InBa$_{5}$Si$_{2}$ in Fmmm, cadmium-on-indium substitution (CdIn), 1 in 4 by DFT (r2SCAN) → mean density of states in a window of roughly ±0.4 eV centred on E$_{F}$ 0.806 states/eV per atom
Pt$_{2}$BaP$_{2}$ in I4/mmm, neutral barium monovacancy (VBa), 25-atom cell by r2SCAN-L → mean density of states in a window of roughly ±0.4 eV centred on E$_{F}$ 0.337 states/eV per atom
Zn$_{4}$AgLa$_{2}$Ge$_{3}$ in C222, aluminum-on-germanium substitution (AlGe) (4-fold site), 1 in 9 by DFT (r2SCAN) → mean density of states in a window of roughly ±0.4 eV centred on E$_{F}$ 0.285 states/eV per atom
Nb$_{4}$Ta$_{2}$C$_{3}$N$_{3}$ in P-3m1, neutral carbon interstitial (C$_{i}$), 48-atom cell by optB88-vdW → mean density of states in a window of roughly ±0.4 eV centred on E$_{F}$ 0.317 states/eV per atom
NiAuZn6 in P4/mmm, neutral O interstitial, 32-atom cell by DFT (r2SCAN) → mean density of states in a window of roughly ±0.4 eV centred on E$_{F}$ 0.273 states/eV per atom
W2CrTe4Se2 in P3m1, no spin by DFT (LDA) → mean density of states in a window of roughly ±0.4 eV centred on E$_{F}$ 0.343 states/eV per atom
CrZrBa$_{2}$O$_{6}$ in Fm-3m, indium-on-chromium substitution (InCr), 1 in 4 by HLE17 → mean density of states in a window of roughly ±0.4 eV centred on E$_{F}$ 0.430 states/eV per atom, DOS spin polarization near E$_{F}$ 65.14 %, net spin magnetic moment per cell 5.002 μB, maximum site-projected spin moment 2.145 μB
Sn$_{2}$Mn$_{3}$Se$_{2}$ in R-3m, no spin by WC → mean density of states in a window of roughly ±0.4 eV centred on E$_{F}$ 1.650 states/eV per atom
Ir$_{4}$Fe$_{11}$Mn in Pm-3m, -1.6% biaxial strain in the (001) plane by DFT-PBEsol → mean density of states in a window of roughly ±0.4 eV centred on E$_{F}$ 1.050 states/eV per atom, DOS spin polarization near E$_{F}$ 6.60 %, maximum site-projected spin moment 2.532 μB, strain-induced change in total energy 5.182 meV/atom, average in-plane normal stress (+ tensile, − compressive) -3.873 GPa
Zn$_{3}$Rh$_{4}$Sb in I4/mmm by r2SCAN+SOC → mean density of states in a window of roughly ±0.4 eV centred on E$_{F}$ 0.250 states/eV per atom
TiMo3S4Te4 in P3m1, -0.5% uniaxial strain along [11-20] by DFT (LDA) → mean density of states in a window of roughly ±0.4 eV centred on E$_{F}$ 0.321 states/eV per atom
VHfSe$_{2}$S$_{2}$ in P-3m1, 2 + 2 superlattice by rVV10 → mean density of states in a window of roughly ±0.4 eV centred on E$_{F}$ 0.536 states/eV per atom, DOS spin polarization near E$_{F}$ 74.90 %, maximum site-projected spin moment 1.157 μB
Sn$_{2}$Pd$_{7}$AgAu$_{2}$ in Cm by DFT (r2SCAN) → mean density of states in a window of roughly ±0.4 eV centred on E$_{F}$ 0.398 states/eV per atom
Co2RhNi3Zn6 in Immm by DFT-PBEsol → mean density of states in a window of roughly ±0.4 eV centred on E$_{F}$ 0.725 states/eV per atom
TaW4 in P-1 by DFT (r2SCAN) → mean density of states in a window of roughly ±0.4 eV centred on E$_{F}$ 0.369 states/eV per atom, max. Γ phonon freq. (computed cell) 227.8 cm⁻¹
PtIr$_{8}$ in I4/mmm, neutral oxygen at an interstitial site (O$_{i}$), 27-atom cell by hybrid DFT (HSE06) → mean density of states in a window of roughly ±0.4 eV centred on E$_{F}$ 0.733 states/eV per atom